First-principles data

When trigonal GaSiAsSe in P3m1 is calculated with r2SCAN+rVV10, the shortest Ga–Si distance is 2.38 angstrom, the shortest Si–As distance is 2.40 angstrom and the shortest Ga–Se distance is 2.44 angstrom.
We ran r2SCAN+rVV10 on trigonal RbTbCdBr₆ in P-31c and found that its shortest Cd–Br distance is 2.78 angstrom, its shortest Tb–Br distance is 2.81 angstrom and its shortest Rb–Br distance is 3.37 angstrom.
When orthorhombic Ca₃Ru₂Ga₉ in Immm is calculated with DFT (r2SCAN), the distance between nearest gallium atoms is 2.53 angstrom, the shortest Ru–Ga distance is 2.61 angstrom, the shortest Ca–Ru distance is 3.05 angstrom and the shortest Ca–Ga distance is 3.08 angstrom.
We ran DFT (r2SCAN) on Ba4IrAg in C2/c and found that its shortest Ba–Ir distance is 2.93 angstrom and its shortest Ba–Ag distance is 3.48 angstrom.